Calculated properties

Within DFT (PBEsol), MoVTi2N2 (space group Imm2) (-3% uniaxial strain along [001], other dimensions held) is found to have a lowest zone-center optical phonon frequency (negative if imaginary) of 175.9 cm-1.
Within r2SCAN meta-GGA, Ga2CuAuSe4 (space group I-4) is found to have a lowest zone-center optical phonon frequency (negative if imaginary) of 17.49 cm-1.